DFT results

According to r2SCAN+rVV10 with HSE06 band edges, a missing Te atom (v(Te)) in tetragonal Cu2GaAlTe4 (I-4, tetragonal) (in the growth regime where the defect forms most readily) (remark: further charges may be stable) has a formation energy at the VBM for charge state -4 of 8.11 eV.

According to r2SCAN, monoclinic La6Ir2O (P21/c, monoclinic) has a shear modulus of 19.5 GPa, a Young's modulus of elasticity of 52.2 GPa, a Poisson's ratio of 0.34, a density of 8.21 g/cm3, a bulk modulus B of 53.0 GPa and an AU of 0.20.

At the HSE06 level, cubic Gd3Bi5O12 (I-43m, cubic) shows an ε_inf of 4.64, a refraction index of 2.15, a double refraction of 0.000, a R (below Eg) of 0.134 and an electronic polarizability αe of 44.4 Å³ per formula unit.

According to r2SCAN with HSE06 band edges, Fe3Si on ZnTe(110) (remark: this method failed a lab check: a barrier's change between two contacts on one III–V crystal; this method failed a lab check: a barrier's change between two nitrides or other such compounds on Si or Ge) has a barrier height ΦBn of 1.22 eV and a barrier height ΦBp of 0.741 eV.

At the r2SCAN level, orthorhombic Au3Cu (Pmmm, orthorhombic) shows a ΔHf of -0.04 eV per atom. In experiments on Au3Cu (phase not stated), the formation enthalpy is -16.1 kJ/mol (298 K).

According to PET-OMAD-S (machine-learned potential), rhombohedral InGaAl5P7 (R3m, rhombohedral) has a ΔHf of -0.48 eV per atom.

According to HSE06, the (100) surface of Ge5Si11 (Cm) (ending in Ge2Si2 over GeSi3 and GeSi3, from the bulk band edges) has a surface ionisation energy of 5.07 eV.

According to HSE06, H in an interstitial position next to substitutional C on the N site (H(i)–C(N)) in beta-silicon nitride (remark: shallow levels aren't counted) has a highest stable charge state of 2 e and a lowest stable net charge of -2 e.

According to r2SCAN, tetragonal ordered KBr0.5Cl0.5 (P4/nmm, tetragonal) (2/2 SL) has a mean atomic volume of 33.7 Å3/atom.

According to HSE06, Mg on Al's site next to Sr on La's site in rhombohedral LaAlO3 (R-3c) (remark: a level of Mg_Al–Sr_La may be missing) has a complex binding energy (energy released on pairing) for Mg(Al)^0 + Sr(La)^0 -> (Mg(Al)-Sr(La))^0 of 0.47 eV.

At the r2SCAN with HSE06 band edges level, Ca on ZnS(001) (remark: this method failed a lab check: a barrier's change between two contacts on one III–V crystal; this method failed a lab check: a barrier's change between two nitrides or other such compounds on Si or Ge) shows a barrier height ΦBp of 2.40 eV.

According to r2SCAN, orthorhombic Ta5Ge (Pnna, orthorhombic) has a ΔHf of -0.17 eV per atom.

At the r2SCAN+U level, trigonal LaCrWO6 (P-31c, trigonal) shows a volume magnetization μ0M of 0.29 T.

At the r2SCAN+rVV10 level, defect chalcopyrite magnesium gallium selenide shows a vibrational Helmholtz energy A_vib at 50 K of 31 meV atom⁻¹, a vibrational Helmholtz energy A_vib at 100 K of 27 meV atom⁻¹, a vibrational Helmholtz energy A_vib at 200 K of 6 meV atom⁻¹, a vibrational Helmholtz energy A_vib at 298 K of -24 meV atom⁻¹, a vibrational Helmholtz energy A_vib at 600 K of -162 meV atom⁻¹ and a vibrational Helmholtz energy A_vib at 1000 K of -403 meV atom⁻¹.

According to r2SCAN+U, Y2NiPtO6 (P21/c) has an electron occupation of the 2p subshell per oxygen atom of 5.0 and a VBM-referenced center of mass of the occupied O 2p partial DOS of -3.33 eV.

According to PBEsol, Sr2Sb2O2S3 (C2/m) (+2.4% biaxial strain in the (001) plane) has a mean atomic volume of 22.0 Å3/atom.